DFT results

1. Rb4AgPu3O12 in I4/m: r²SCAN+U mean Bader charge on rubidium atoms 0.86 e, mean Bader charge on silver atoms 0.79 e, mean Bader charge on plutonium atoms 2.70 e, mean Bader charge on oxygen atoms -1.03 e
2. TlPbUBr6 in P-31c: r²SCAN+U mean Bader charge on thallium atoms 0.75 e, mean Bader charge on lead atoms 1.22 e, mean Bader charge on uranium atoms 2.02 e, mean Bader charge on bromine atoms -0.66 e
3. Ra2Ni(OH)6 in P2_1/c: r²SCAN+U mean Bader charge on radium atoms 1.66 e, mean Bader charge on nickel atoms 1.36 e, mean Bader charge on oxygen atoms -1.32 e, mean Bader charge on hydrogen atoms 0.53 e
4. AgZn2AlO4 in I-42m: r2SCAN meta-GGA mean Bader charge on silver atoms 0.58 e, mean Bader charge on zinc atoms 1.30 e, mean Bader charge on aluminum atoms 2.55 e, mean Bader charge on oxygen atoms -1.43 e
5. NiP2TeO8 in P-1: r²SCAN+U mean Bader charge on nickel atoms 1.43 e, mean Bader charge on phosphorus atoms 3.87 e, mean Bader charge on tellurium atoms 2.57 e, mean Bader charge on oxygen atoms -1.47 e
6. RbTl4F12 in Im-3m: r2SCAN meta-GGA mean Bader charge on rubidium atoms 0.91 e, mean Bader charge on thallium atoms 1.86 e, mean Bader charge on fluorine atoms -0.70 e
7. Mo2Fe3B2 in Cmmm: r2SCAN meta-GGA mean Bader charge on molybdenum atoms 0.69 e, mean Bader charge on iron atoms 0.03 e, mean Bader charge on boron atoms -0.74 e
8. Mg2Rh2Ge3 in C2/m: r2SCAN meta-GGA mean Bader charge on magnesium atoms 1.60 e, mean Bader charge on rhodium atoms -1.37 e, mean Bader charge on germanium atoms -0.15 e
9. KTl(SeH)2 in I4/m: r2SCAN meta-GGA mean Bader charge on potassium atoms 0.83 e, mean Bader charge on thallium atoms 0.54 e, mean Bader charge on hydrogen atoms -0.11 e, mean Bader charge on selenium atoms -0.58 e
10. La6In5Ge in Cmmm: r2SCAN meta-GGA mean Bader charge on lanthanum atoms 1.18 e, mean Bader charge on indium atoms -1.10 e, mean Bader charge on germanium atoms -1.57 e
11. CoNiP6 in C2/m: r2SCAN meta-GGA mean Bader charge on cobalt atoms 0.21 e, mean Bader charge on nickel atoms 0.19 e, mean Bader charge on phosphorus atoms -0.07 e
12. Zr4Fe3Rh in Pmmm: r2SCAN meta-GGA mean Bader charge on zirconium atoms 1.31 e, mean Bader charge on iron atoms -1.18 e, mean Bader charge on rhodium atoms -1.71 e
13. C3H3O3N2Br in P2_1/m: r²SCAN+rVV10 mean Bader charge on carbon atoms 0.74 e, mean Bader charge on hydrogen atoms 0.08 e, mean Bader charge on oxygen atoms -0.66 e, mean Bader charge on nitrogen atoms -0.31 e, mean Bader charge on bromine atoms 0.14 e
14. Cu5Zn4Ga in P4/mmm: r2SCAN meta-GGA mean Bader charge on copper atoms -0.17 e, mean Bader charge on zinc atoms 0.18 e, mean Bader charge on gallium atoms 0.15 e
15. Ca2Ag3Sn in Fmmm: r2SCAN meta-GGA mean Bader charge on calcium atoms 1.40 e, mean Bader charge on silver atoms -0.68 e, mean Bader charge on tin atoms -0.77 e
16. La3Rh4Ga2Si2 in Immm: r2SCAN meta-GGA mean Bader charge on lanthanum atoms 1.52 e, mean Bader charge on rhodium atoms -1.11 e, mean Bader charge on gallium atoms -0.53 e, mean Bader charge on silicon atoms 0.46 e
17. C24H28Ni2 in P-1: r²SCAN+rVV10 mean Bader charge on nickel atoms 0.72 e, mean Bader charge on carbon atoms -0.10 e, mean Bader charge on hydrogen atoms 0.03 e
18. NaLiMgO2 in P3m1: r2SCAN meta-GGA mean Bader charge on sodium atoms 0.85 e, mean Bader charge on lithium atoms 0.87 e, mean Bader charge on magnesium atoms 1.71 e, mean Bader charge on oxygen atoms -1.71 e
19. Y2InGa in P4/mmm: r2SCAN meta-GGA mean Bader charge on yttrium atoms 1.41 e, mean Bader charge on indium atoms -1.29 e, mean Bader charge on gallium atoms -1.53 e
20. ScNbRu2 in Fm-3m: r2SCAN meta-GGA mean Bader charge on scandium atoms 1.54 e, mean Bader charge on niobium atoms 1.12 e, mean Bader charge on ruthenium atoms -1.33 e
21. Zr2InSb2 in P4/mbm: r2SCAN meta-GGA mean Bader charge on zirconium atoms 1.31 e, mean Bader charge on indium atoms -0.30 e, mean Bader charge on antimony atoms -1.16 e
22. SnTaS3 in Pnma: r²SCAN+rVV10 mean Bader charge on tin atoms 1.09 e, mean Bader charge on tantalum atoms 1.97 e, mean Bader charge on sulfur atoms -1.02 e
23. BaRh4Se8 in C2/m: r2SCAN meta-GGA mean Bader charge on barium atoms 1.44 e, mean Bader charge on rhodium atoms 0.34 e, mean Bader charge on selenium atoms -0.35 e
24. Ba2Au4InBi3 in P-4m2: r²SCAN+rVV10 mean Bader charge on barium atoms 1.33 e, mean Bader charge on gold atoms -0.83 e, mean Bader charge on indium atoms 0.33 e, mean Bader charge on bismuth atoms 0.11 e
25. LaRhGa2 in Cmcm: r2SCAN meta-GGA mean Bader charge on lanthanum atoms 1.42 e, mean Bader charge on rhodium atoms -1.20 e, mean Bader charge on gallium atoms -0.11 e
26. LiLa2PtO6 in P21/c: r2SCAN meta-GGA mean Bader charge on lithium atoms 0.91 e, mean Bader charge on lanthanum atoms 2.17 e, mean Bader charge on platinum atoms 1.71 e, mean Bader charge on oxygen atoms -1.16 e
27. SrY2Ni9 in R-3m: r2SCAN meta-GGA mean Bader charge on strontium atoms 1.25 e, mean Bader charge on yttrium atoms 1.55 e, mean Bader charge on nickel atoms -0.48 e
28. FeSc7Cl12 in R-3: r2SCAN meta-GGA mean Bader charge on iron atoms -2.45 e, mean Bader charge on scandium atoms 1.66 e, mean Bader charge on chlorine atoms -0.76 e
29. Fe3Ni2 in P4/mmm: r2SCAN meta-GGA mean Bader charge on iron atoms 0.22 e, mean Bader charge on nickel atoms -0.32 e
30. InNbO4 in P2/c: r2SCAN meta-GGA mean Bader charge on indium atoms 2.05 e, mean Bader charge on niobium atoms 2.88 e, mean Bader charge on oxygen atoms -1.23 e
31. CaRu2AsP in I4mm: r2SCAN meta-GGA mean Bader charge on calcium atoms 1.43 e, mean Bader charge on ruthenium atoms -0.28 e, mean Bader charge on arsenic atoms -0.40 e, mean Bader charge on phosphorus atoms -0.46 e
32. C16H18 in P21/c: r²SCAN+rVV10 mean Bader charge on carbon atoms -0.03 e, mean Bader charge on hydrogen atoms 0.03 e